DFT results

SevenNet-0 (machine-learned potential) gives tetragonal Rb3O4F (I4/mmm) a unit cell volume of 348.2 Å³ and a number of atoms in the cell of 16.
MACE-MPA-0 (machine-learned potential) gives rhombohedral Sr2IrZn (R3m) a unit-cell volume (hexagonal axes) of 394.4 Å³ and a number of formula units Z of 3.
r2SCAN predicts that tetragonal Ge2Sn2STe3 (P4/mmm) has a unit cell volume of 222.0 Å³, a number of formula units Z of 1 and a volume per atom of 27.76 Å³.
r2SCAN+U gives CaNdAlO4 (I4mm) a volume of the conventional unit cell (Z = 2) of 164.4 Å³.
PBEsol predicts that Ta6InSb (Pm-3) has a conventional cell volume of 145.0 Å³, a number of atoms in the cell of 8 and a volume per atom of 18.13 Å³.
r2SCAN predicts that orthorhombic Nd4O4Se3 (Amm2) has a unit-cell volume (22 atoms) of 441.8 Å³ and a volume per atom of 20.08 Å³.
r2SCAN predicts that monoclinic Na2OsSbO6 (P21/c) has a unit cell volume (20 atoms) of 221.0 Å³.
PBEsol predicts that HfZrO4 (P4/nbm) has a volume of the conventional unit cell (12 atoms) of 130.1 Å³.
LDA gives cubic NbMn4Mg (F-43m) (remark: doubtful) a unit cell volume of 294.6 Å³, a number of formula units Z of 4 and a volume per atom of 12.27 Å³.
GFN1-xTB (tight binding) gives trigonal TiO2 (P3121) a unit-cell volume of 153.2 Å³, a number of atoms in the cell of 9 and a volume per atom of 17.02 Å³.
PBEsol predicts that hexagonal Ti3GeN2 (P63/mmc) has a unit cell volume of 136.6 Å³, a number of formula units Z of 2 and a volume per atom of 11.39 Å³.
r2SCAN gives tetragonal Gd2PdN2 (I4/mmm) a unit cell volume (Z = 2) of 156.1 Å³.
r2SCAN gives orthorhombic Dy3Fe2Si3 (Cmcm) a unit cell volume of 598.4 Å³ and a number of atoms in the cell of 32.
r2SCAN+D3(BJ) predicts that lizardite-1T (Mg3H4Si2O9) has a conventional cell volume (Z = 1) of 175.2 Å³.
PBEsol predicts that Ca2Zr3Ge4 (P21/c) has a unit cell volume of 376.6 Å³ and a number of atoms in the cell of 18.
r2SCAN gives Pb4Ga4GeS12 (P-421c) a unit cell volume (42 atoms) of 1016 Å³.
r2SCAN predicts that rhombohedral Na3VSSe3 (R3m) has a unit-cell volume (hexagonal axes, Z = 3) of 1023 Å³.
PBE+D3(BJ) gives Ga2SeS (P-6m2) a unit cell volume of 184.6 Å³ and a number of formula units Z of 2.
r2SCAN gives hexagonal Sc6WSb2 (P-62m) a cell volume V of 206.5 Å³ and a number of atoms in the cell of 9.
PBEsol predicts that monoclinic CdScGaSe2Te2 (C2) has a volume of the unit cell (14 atoms) of 428.2 Å³.
LDA gives inverse perovskite Ca3PbO a cell volume V of 106.1 Å³ and a number of atoms in the cell of 5.
LDA gives rhombohedral Ga4AlP2Sb3 (R3m) a unit cell volume (hexagonal axes) of 735.2 Å³ and a number of formula units Z of 3.
PBE gives NiAs-type TiSb (P63/mmc) a cell volume of 88.80 Å³ and a number of atoms in the cell of 4.
r2SCAN+D4 predicts that Cs2SrF4 (I4/mmm) has a unit-cell volume (14 atoms) of 333.6 Å³ and a volume per atom of 23.83 Å³.